Within r2SCAN meta-GGA, monoclinic Li4NF [C2/c, No. 15] is found to have a unit cell volume of 227.3 Å³, a number of atoms in the cell of 24 and a volume per atom of 9.470 Å³.
Within mBEEF, chalcopyrite MgSiAs2 [I-42d] is found to have a unit-cell volume of 372.5 Å³ and a number of atoms in the cell of 16.